Computed values

We ran DFT-HSE06 on BeVF4 in Cmcm and found that its calculated smallest valence-to-conduction band separation at the same k-point is 4.63 eV. When an In-on-Ga antisite in melt-quenched amorphous InGaZnO₄ (mean across sites) is calculated with DFT-HSE06 (remark: this method missed its lab check; a learned potential made the glass; only 2 of 6 sites gave a value), the ε_vert(-2→-1) − E_VBM is 2.04 eV and the vertical charge transition level below the CBM, charge -2 to -1 is 0.69 eV. When Ni2As2O7 in P1 is calculated with r²SCAN+U, the shear modulus is 57.2 GPa, the elastic modulus (E) is 148 GPa, the transverse contraction ratio is 0.30, the ρ is 4.99 g cm⁻³, the bulk modulus B is 119 GPa and the Ranganathan–Ostoja-Starzewski anisotropy index is 0.28. When Mg3Se2Te in P3m1, trigonal is calculated with DFT-HSE06, the calculated smallest valence-to-conduction band gap at the same k-point is 2.491 eV and the harmonic mean of the directional hole effective masses is 0.487 m_e. We ran r²SCAN+rVV10 on the Cd3SeS2(010) surface in Fdd2, orthorhombic (terminated by Cd2SeS over Cd) and found that its surface energy per unit area is 0.53 J m⁻². When K2PuHfSe4 in P2/m is calculated with r²SCAN+rVV10, the site-resolved magnetic moment (Pu) is 5.05 Bohr magnetons and the site-resolved magnetic moment (Hf) is 0.16 Bohr magnetons. When the D019 Ti3In(10-11) surface in P6_3/mmc, hexagonal (terminated by 2 Ti over TiIn) is calculated with DFT-r2SCAN, the outward relaxation of surface Ti atoms relative to the slab center is -0.27 Å. When DyRu2Ge2 in I4/mmm is calculated with DFT-r2SCAN, the real dielectric function ε1(633 nm) is 5.2 and the ε2 at 633 nm is 16. When Li2Pb3Se4 (lithium lead selenide) in C2/m, monoclinic is calculated with r²SCAN+rVV10, the density-of-states mass of conduction electrons is 0.41 m_e, the effective density of states in the conduction band at 300 K is 6.7e+18 cm⁻³, the ΔE to next CB is 0.20 eV, the mh* is 0.36 m_e, the density-of-states mass md* for holes is 0.64 m_e and the effective valence band density of states (300 K) is 1.3e+19 cm⁻³. When Be3N2 (beryllium nitride) in Ia-3, cubic is calculated with DFT-r2SCAN, the ωLO,max is 1070 cm-1. When Ca2Cu3Ga intermetallic in R-3m, rhombohedral is calculated with DFT (LDA), the formation energy is -0.23 eV/atom. We ran DFT-PBEsol on AlHF2 in C2/c and found that its S-wave velocity of the polycrystalline material is 4.407 km s⁻¹ and its Debye temperature ΘD from the average sound velocity is 650.7 K.